Zr6FeSe2 (P-62m) by r²SCAN => product of resistivity and electron mean free path along the least favourable axis 61.8 ×10⁻¹⁶ Ω m², spin polarization P of the electric current 29 %
Ba₂Ca (R3̄m) by r²SCAN => product of resistivity and electron mean free path along the least favourable axis 120 ×10⁻¹⁶ Ω m²
Cu₃Au₁₂In (P4/mmm) by r²SCAN => product of resistivity and electron mean free path along the least favourable axis 11.7 ×10⁻¹⁶ Ω m²
TaVNi₁₄ (P4/mmm) by r²SCAN => product of resistivity and electron mean free path along the least favourable axis 27.6 ×10⁻¹⁶ Ω m², spin polarization P of the electric current 24 %
SrPdPtAl₅ (Imm2) by r²SCAN => product of resistivity and electron mean free path along the least favourable axis 20.2 ×10⁻¹⁶ Ω m²
BaSn5 (P6/mmm) by r²SCAN => product of resistivity and electron mean free path along the least favourable axis 38.3 ×10⁻¹⁶ Ω m²
TiTaRhAu (P4mm) by r²SCAN => product of resistivity and electron mean free path along the least favourable axis 42.6 ×10⁻¹⁶ Ω m²
Ti₃MoNi (Cmcm) by r²SCAN => product of resistivity and electron mean free path along the least favourable axis 28.5 ×10⁻¹⁶ Ω m²
ZrNi₂Au (I4̄m2) by r²SCAN => product of resistivity and electron mean free path along the least favourable axis 26.7 ×10⁻¹⁶ Ω m²
CrAlGe (Fdd2) by r²SCAN => product of resistivity and electron mean free path along the least favourable axis 27.2 ×10⁻¹⁶ Ω m²
PrAl2Si2 (P-3m1) by r²SCAN => product of resistivity and electron mean free path along the least favourable axis 80.0 ×10⁻¹⁶ Ω m²
PdTeSe (Pmn2₁) by r²SCAN => product of resistivity and electron mean free path along the least favourable axis 35.2 ×10⁻¹⁶ Ω m²
NiPt₃ (Pmmn) by r²SCAN => product of resistivity and electron mean free path along the least favourable axis 10.4 ×10⁻¹⁶ Ω m², spin polarization P of the electric current -1 %
VCoNiZn (P4mm) by r²SCAN => product of resistivity and electron mean free path along the least favourable axis 19.2 ×10⁻¹⁶ Ω m², spin polarization P of the electric current 34 %
MnRh₆SiAs₃ (P6̄m2) by r²SCAN => product of resistivity and electron mean free path along the least favourable axis 20.1 ×10⁻¹⁶ Ω m², spin polarization P of the electric current 1 %
Co₂Sc₃B₂N₃ (I4/mmm) by r²SCAN => product of resistivity and electron mean free path along the least favourable axis 45.2 ×10⁻¹⁶ Ω m², spin polarization P of the electric current -3 %
Nb₃Mn₈Ga (P3m1) by r²SCAN => product of resistivity and electron mean free path along the least favourable axis 53.1 ×10⁻¹⁶ Ω m²
ZrCo₄Si₂ (P4₂/mnm) by r²SCAN => product of resistivity and electron mean free path along the least favourable axis 14.7 ×10⁻¹⁶ Ω m², spin polarization P of the electric current 54 %
Sr₂Ni₂Sn₂N (C2/m) by r²SCAN => product of resistivity and electron mean free path along the least favourable axis 50.4 ×10⁻¹⁶ Ω m²
PrBi (P4/mmm) by r2SCAN+rVV10 => product of resistivity and electron mean free path along the least favourable axis 50.0 ×10⁻¹⁶ Ω m²
HfTa₅Mo₆ (Immm) by r²SCAN => product of resistivity and electron mean free path along the least favourable axis 7.97 ×10⁻¹⁶ Ω m²
GaSi₂Te₆ (C2/c) by r2SCAN+rVV10 => product of resistivity and electron mean free path along the least favourable axis 129 ×10⁻¹⁶ Ω m²
BaIrAl₃ (Imma) by r²SCAN => product of resistivity and electron mean free path along the least favourable axis 65.9 ×10⁻¹⁶ Ω m²
Ti₅Pd₆Al (Immm) by r²SCAN => product of resistivity and electron mean free path along the least favourable axis 18.8 ×10⁻¹⁶ Ω m², spin polarization P of the electric current -13 %